DFT results

With HSE, we obtain for Ga4P3As (I-42m) a cell volume of 334.6 Å³ and a number of formula units Z of 2.